We ran r2SCAN+rVV10 on CdAg2GeTe2Se2 (C2) and found that its cell volume V (16 atoms) is 456.6 Å³.